First-principles data

[Boltzmann transport at a constant relaxation time (r²SCAN's bands fitted to HSE06's, with spin-orbit coupling)] 3R-CuAlO2, temperature: 600, bands: hse06, doping: 21: CRTA Seebeck coefficient α at a p-type doping level of 10²¹ cm⁻³ and 600 K = 267 μV/K, conductivity effective mass m*_c at 600 K for a hole concentration of 10²¹ cm⁻³ = 2.12 m_e, Fermi surface complexity factor at a hole concentration of 10²¹ cm⁻³ and 600 K = 7.9, maximum p-type power factor at 600 K (τ = 10 fs) = 94.8 μW/(cm K²), (S²σ)_max for hole doping along the highest-PF axis (CRTA, τ = 10 fs, T = 600 K) = 130.3 μW/(cm K²), ratio of the maximum p-type power factor along the best axis to the worst-axis power factor at the same carrier concentration and 600 K = 5.3